Calculated properties

With PBEsol, we obtain for Ba₂LaNbO₆ (space group C2/m, #12) ([010] axis strained by +3%, remaining dimensions unchanged) a uniaxial stress (tension positive) of 5.486 GPa.
With r²SCAN+D3(BJ), we obtain for C₁₀H₁₈Br₂N₄S₂Sn (space group P1̄, #2) ([010] axis strained by +2.4%, remaining dimensions unchanged) a uniaxial stress (tension positive) of 0.470 GPa.